DFT results

Be4GaO4N in Imm2 was studied in DFT (r2SCAN), where its conventional cell volume (Z = 2) equals 156.8 Å³.
Ra2AuO3 in Immm was studied in PET-MAD-S 1.6 (machine-learned potential), where its conventional cell volume (12 atoms) equals 237.4 Å³.